r²SCAN run on Zr3Cu5Al6 in Pmmn finished: net moment = 0.0 μB per atom
r²SCAN run on neptunium palladium silicide (NpPd2Si2) in I4/mmm, +2.4% biaxial strain in the (110) plane (remark: not the ground state) finished: net moment = 0.8 μB per atom
PBEsol run on Pt-Au-Al compound PtAu2Al6 in Immm finished: net moment = 0.0 μB per atom
r²SCAN run on hafnium iron boride (HfFeB2) in Pnma finished: net moment = 0.4 μB per atom
PBEsol run on La-Mg-Ga compound LaMgGa in P-62m finished: net moment = 0.0 μB per atom
r²SCAN run on Mn-Fe-Ni compound Mn2Fe3Ni2 in I4mm (remark: doubtful: the cells may be in different spin or electronic states, so their differences needn't come from the stated change) finished: net moment = 1.3 μB per atom
r²SCAN run on Fe-Cu-Al compound FeCuAl in P4/nmm, spins up-up-down-down finished: net moment = 0.0 μB per atom
r²SCAN run on scandium gallium oxide (ScGaO3) in Pna2_1 finished: net moment = 0.0 μB per atom
r²SCAN run on Co2Pt4AuCu in P4mm, -3% biaxial strain in the (110) plane finished: net moment = 0.7 μB per atom
r²SCAN run on dysprosium iron boride (DyFeB4) in Pbam (remark: 4f moments left out; the magnetic order is undecided) finished: net moment = 0.0 μB per atom
PBEsol+SOC run on sodium actinium iron selenide (NaAc2FeSe6) in Fm-3m finished: net moment = 0.2 μB per atom
r²SCAN+rVV10 run on barium iron uranium sulfide (Ba3FeUS6) in R-3c finished: net moment = 0.0 μB per atom
r²SCAN run on Sr-Ca-Ga compound Sr2Ca3Ga2 in C2/m finished: net moment = 0.0 μB per atom
HSE06 run on CoPt7 in I4/mmm finished: net moment = 0.6 μB per atom
r²SCAN+rVV10 run on Mg2TeS in Pna21 finished: net moment = 0.0 μB per atom
r²SCAN run on FeBe2Si in F-43m finished: net moment = 0.0 μB per atom